Calculated properties

r2SCAN+U gives Ba$_2$La$_2$MnW$_2$O$_{12}$ in R$\bar{3}$m, no. 166 a net moment per formula unit of 0.00 μB.

r2SCAN+U+rVV10 gives CuMn$_3$I$_8$ in C2/m, no. 12 a net moment per formula unit of 14.00 μB.

PBEsol predicts that HfWVIrO$_8$ in Pmmm, no. 47 (remark: another spin order may be lower) has a net moment per formula unit of 2.17 μB.

r²SCAN gives BaLaCuSe$_3$ in Pnma, no. 62 a net moment per formula unit of 0.00 μB.

r2SCANh predicts that CsZrTiNbO$_7$ in P$\bar{1}$, no. 2 has a net moment per formula unit of 0.00 μB.

r²SCAN predicts that MgH$_2$ in I4$_1$/amd, no. 141 has a net moment per formula unit of 0.00 μB.

HSE06 gives Li$_3$FeIn$_2$O$_6$ in Fddd, no. 70 a net moment per formula unit of 0.00 μB.

r²SCAN predicts that GeSi$_2$P$_4$ in I$\bar{4}$, no. 82 has a net moment per formula unit of 0.00 μB.

r²SCAN predicts that Cr$_2$OSI$_2$ in Pmm2, no. 25 (remark: another spin order may be lower) has a net moment per formula unit of 6.0 μB.

r²SCAN predicts that NaFeTi$_3$O$_8$ in Cm, no. 8 has a net moment per formula unit of 0.00 μB.

r²SCAN gives MgZn2-type BaMg$_2$ a net moment per formula unit of 0.00 μB.

r2SCAN+U predicts that Li$_4$MnCr$_3$(PO$_4$)$_4$ in Pm, no. 6 has a net moment per formula unit of 1.00 μB.

OFR2 gives Co$_5$Ag$_3$ in Pmm2, no. 25 (remark: another spin order may be lower) a net moment per formula unit of 9.04 μB.

PBEsol predicts that Sc$_5$Fe$_4$Pd in P4/mmm, no. 123 (remark: another spin order may be lower) has a net moment per formula unit of 2.19 μB.

r2SCAN+rVV10 predicts that AuGeTe in Pmn21 has a net moment per formula unit of 0.00 μB.

r²SCAN gives H$_5$O$_2$F in P2$_1$2$_1$2, no. 18 a net moment per formula unit of 0.00 μB.

r²SCAN predicts that Na$_2$NiH$_5$ in P4/mmm, no. 123 has a net moment per formula unit of 0.00 μB.

r2SCAN+rVV10 predicts that wurtzite GaN in P63mc has a net moment per formula unit of 0.00 μB.

r²SCAN gives Fe$_2$CoSi in P4/nmm, no. 129 a net moment per formula unit of 5.70 μB.

LDA gives MnHgCl$_2$ in C2/m, no. 12 a net moment per formula unit of 0.00 μB.

PBEsol predicts that ZrTiV$_2$O$_8$ in Cm, no. 8 (remark: another spin order may be lower) has a net moment per formula unit of 2.00 μB.

r²SCAN gives CoAl4 in Cmmm a net moment per formula unit of 0.00 μB.

r2SCAN+U predicts that NiMnP$_2$O$_7$ in C2, no. 5 has a net moment per formula unit of 0.00 μB.

r2SCAN+U gives α-Sr$_2$VO$_4$ a net moment per formula unit of 0.00 μB.

r²SCAN predicts that antiperovskite Fe$_3$PtN has a net moment per formula unit of 8.73 μB.

r²SCAN predicts that Zr4CoSi in I422 has a net moment per formula unit of 0.00 μB.

PBE predicts that PtPb$_2$ in I4/mcm, no. 140 has a net moment per formula unit of 0.00 μB.

r²SCAN predicts that Sn(PO4)F in C2/c has a net moment per formula unit of 0.00 μB.

r²SCAN predicts that SrFe6Ge6 in P6/mmm has a net moment per formula unit of 0.00 μB.

r2SCAN+rVV10 gives Cs$_2$HgAsBr$_6$ in Fm$\bar{3}$m, no. 225 a net moment per formula unit of 0.00 μB.

r²SCAN gives ScTi2N3 in Immm a net moment per formula unit of 0.00 μB.

r²SCAN gives BaAl$_2$ZrO$_6$ in P$\bar{1}$, no. 2 a net moment per formula unit of 0.00 μB.